{"formula": "Pd12SnBi3", "sg": "P4/mmm", "xc": "DFT (r2SCAN)", "real part ε_1 of the complex permittivity for 633 nm light": -8.1, "imaginary part of the dielectric function at 633 nm": 36}
{"formula": "K6BaCl8", "sg": "Fm-3m", "xc": "r²SCAN+SOC", "spin-splitting energy ΔE (VB) [meV]": 0.00, "valence-band spin-splitting coefficient α [eV Å]": 0.00, "conduction band spin-splitting energy [meV]": 0.00, "conduction-band spin-splitting coefficient α [eV Å]": 0.00}
{"formula": "tetragonal Ba2YCu3O6", "sg": "P4/mmm", "xc": "r²SCAN shifted to the HSE06 gap", "refractive index at 589 nm (E ⊥ c)": 2.44, "RI at 589 nm (along c)": 2.01}
{"formula": "cubic MgS(100)/4H SiC(11-20)", "xc": "r²SCAN+rVV10 with HSE06 band edges", "VBO (film − the substrate) [eV]": -1.50, "CBO (film − the substrate) [eV]": -0.81}
{"formula": "NiRhF6", "sg": "R-3", "case": "+2.4% biaxial strain in the (0001) plane, other dimensions held", "xc": "DFT (LDA)", "density of states within about 0.2 eV of the Fermi energy [states/eV per atom]": 0.797, "spin polarisation near the Fermi level [%]": -53.61, "maximum local spin moment [Bohr magnetons]": 1.654}
{"formula": "Au4Ge", "sg": "I-42m", "xc": "v2-sregTM", "calculated VBM–CBM gap [eV]": 0.00}
{"formula": "La2ZnGe3", "sg": "Pmm2", "xc": "DFT (r2SCAN)", "small-sphere absorption in water over the 400–700 nm range [μm²/μm³]": 16, "small-sphere absorption in water over the 700–1350 nm range [μm²/μm³]": 5.8}
{"formula": "CsB3H8", "sg": "Cmcm", "case": "electrons", "xc": "HSE06+SOC", "thermoelectric power (TEP) at 600 K with doping of 1e+18 per cubic centimetre [μV/K]": -714, "thermoelectric power (TEP) at 600 K with doping of 1e+19 per cubic centimetre [μV/K]": -517, "thermoelectric power (TEP) at 600 K with doping of 1e+20 per cubic centimetre [μV/K]": -328, "thermoelectric power (TEP) at 600 K with doping of 1e+21 per cubic centimetre [μV/K]": -171}
{"formula": "HfPdAu", "sg": "Cmmm", "xc": "DFT (r2SCAN)", "N_5d(E_F) of Hf in states/(eV·Hf atom)": 0.39, "N_4d(E_F) of Pd in states/(eV·Pd atom)": 0.076, "N_5d(E_F) of Au in states/(eV·Au atom)": 0.031}
{"formula": "TiMo15", "sg": "Cmmm", "xc": "DFT (r2SCAN)", "N_3d(E_F) of Ti in states/(eV·Ti atom)": 0.37, "N_4d(E_F) of Mo in states/(eV·Mo atom)": 0.42}
{"formula": "KCu3O2(AsO4)2", "sg": "C2/m", "xc": "DFT (r2SCAN)", "stiffness matrix element C46 [GPa]": 9.6}
{"formula": "Cd5Te4Se", "sg": "P3m1", "xc": "r²SCAN+SOC", "remark": "The undoped crystal's own electrons and holes change the coefficient by 10 μV/K or more up to 10¹⁹ per cm³ at 900 K, and the second set's often at heavier doping and lower temperature too. Those values hang on the gap, and on giving electrons and holes the same relaxation time. r2SCAN usually makes a gap too narrow. HSE06 gives these bands a gap of 0.89 eV", "intrinsic carrier density at 300 K [cm^-3]": 5.3e+13, "intrinsic carrier density at 600 K [cm^-3]": 4e+16, "intrinsic carrier density at 900 K [cm^-3]": 5.2e+17}